At the DFT-HSE06 level, a configurationally random alloy of ZnSnSbAs (I-42d, No. 122) shows a calculated band gap with spin-orbit coupling of 0.28 eV and a calculated gap bowing of 0.93 eV. According to DFT-r2SCAN, La6CoIr2 (P21/c) has a calculated band gap with spin-orbit coupling of 0.00 eV. At the DFT-r2SCAN level, the Ti-Au-In compound TiAuIn (P6_3/mmc, No. 194) shows a calculated band gap with spin-orbit coupling of 0.00 eV. At the DFT-r2SCAN level, the Mo-Rh-Pt compound MoRh6Pt (P4/mmm, No. 123) shows a calculated band gap with spin-orbit coupling of 0.00 eV. According to DFT-HSE06, a random alloy of SrZr0.75Hf0.25O3 (Pnma) has a calculated band gap with spin-orbit coupling of 5.51 eV and a calculated least direct gap of 5.53 eV. According to DFT-HSE06, LaPtAsO (P4/nmm) has a calculated band gap with spin-orbit coupling of 0.00 eV.